crystal, symmetry, theory, volume of the unit cell [Å³], number of formula units Z, volume per atom [Å³]
CsSc12Si2Te12, P2/m, r2SCAN+rVV10, 760.9, 1, 28.18